Simulation summary

1. orthorhombic Ba2SiO4 (space group Pnma), interstitial Ba: r2SCAN with HSE06 band edges (remark: further charges may be stable) number of unpaired electrons per defect of charge +2 0.00, number of unpaired electrons per defect of charge +1 1
2. MgPt3O6 (space group Cmmm), O vacancy, site 8p at 0.21 0.37 0: r2SCAN with HSE06 band edges number of unpaired electrons per defect of charge 0 0.00, number of unpaired electrons per defect of charge -1 1